Simulation summary

With r2SCAN+U, we obtain for LiW6CCl18 (space group P1) a stiffness coefficient c24 of 0.8 GPa, a stiffness coefficient c25 of -0.1 GPa, a stiffness coefficient c26 of -0.3 GPa, a stiffness coefficient c34 of 0.5 GPa, a stiffness coefficient c35 of -1.0 GPa and a stiffness coefficient c36 of -0.2 GPa.
Calculations on ErPdPb (space group P-62m) with DFT-r2SCAN yield an average Bader charge of Er of 1.60 e, an average Bader charge of Pd of -1.17 e and an average Bader charge of Pb of -0.44 e.
With PBEsol+DMFT at 600 K, we obtain for ScTi3N4 (space group R-3m) (double counting: following, bands: pbesol, kelvin: 600) a relative DMFT spectral weight of the magnetic ions at the poorer gap edge (taken as 0 for no gap or a gap set by a wide band) of 0.00 %.
With PET-OMat-S (machine-learned potential), we obtain for Ti2RhAu3 (space group P4mm) a heat of formation of -0.53 eV per atom.
Calculations on holes in Zn3(BO3)2 (space group P-1) with HSE06 + SOC yield a Seebeck coefficient at room temperature and a carrier concentration of 1e+18 cm⁻³ of 693 μV/K, a Seebeck coefficient at room temperature and a carrier concentration of 1e+19 cm⁻³ of 495 μV/K, a Seebeck coefficient at room temperature and a carrier concentration of 1e+20 cm⁻³ of 297 μV/K and a Seebeck coefficient at room temperature and a carrier concentration of 1e+21 cm⁻³ of 101 μV/K.
Calculations on Si on N's site in 4H-AlN (space group P63mc) (site 2a at 0 0 0.31) with r2SCAN with HSE06 band edges (remark: further charges may be stable) yield a (0/−) CTL above the VBM of 3.17 eV and a (0/−) CTL below the CBM of 2.14 eV.
With r2SCAN+rVV10, we obtain for amorphous SnO2-SiO2-In2O3 (30.6 mol% SiO2 and 9.3 mol% In2O3, balance SnO2) (remark: a learned potential made the glass) a mass density of 5.43 g/cm3.
With r2SCAN+rVV10, we obtain for a cubic MgSc2S4 (100)/tetragonal Ca4Sb2O (001) junction a work per unit area to separate the interface into two free surfaces of 0.74 J m-2 and a minimum atom–atom distance between film and substrate of 2.66 Å.
Calculations on InZr3F13 (space group P-3m1) with r2SCAN+rVV10 yield a V/N of 14.4 Å³/atom.
With r2SCAN+rVV10, we obtain for Rb3AgNp2S6 (space group C2/m) a heat of formation of -1.54 eV per atom.
Calculations on MnFe2In (space group P4/mmm) with DFT-PBEsol yield a c12 of 152.9 GPa, a c13 of 92.83 GPa, a c33 of 169.7 GPa, a c44 of 90.93 GPa, a largest local spin magnetic moment μ_spin of 2.935 μ_B and a MAE per atom (> 0 for easy axis) of -0.187 meV/atom.
With DFT-HSE06, we obtain for CaMg3Ni2H8 (space group P-1) a calculated minimum direct band gap of 2.16 eV.